First-principles data

1. CdZnSi₂P₄ (space group I4̄), indium dopant on a cadmium site (In_Cd): DD-RSH-CAM ε(+/0) − Ev 2.14 eV, Ec − ε(+/0) 0.04 eV
2. Fm-3m PbSe(100) on P63/mmc MoTe2(0001): r²SCAN+rVV10 with HSE06 band edges VBO (PbSe relative to MoTe₂) 0.606 eV
3. Hg₂TeO₅ (space group Pna2₁): r2SCAN EFG Vzz (Te) 15.4 ×10²¹ V/m², asymmetry parameter η of the Te EFG tensor 0.36
4. C₁₄H₂₈CoN₂O₁₂ (space group P1̄): HSE06 theoretical electronic band gap 4.13 eV